- ScNi₂Cu (P4/mmm): DFT-r2SCAN interband imaginary permittivity ε″ at 0.5 eV 6.7, interband imaginary permittivity ε″ at 0.75 eV 21, interband imaginary permittivity ε″ at 1 eV 29, interband imaginary permittivity ε″ at 1.25 eV 42, interband imaginary permittivity ε″ at 1.5 eV 58, interband imaginary permittivity ε″ at 2 eV 33